[r2SCAN] monoclinic Lu2O3 [C2/m]: static εr = 20; vs experiment: Lu2O3 (cubic, Ia-3): static permittivity = 12.5 (bulk value)